DFT results

Formula  Space group  System  Method  Magnetic moment [μB/atom]
K2CuBr4  P4/mmm  on the lattice of K2PdBr4  DFT-LDA  0.0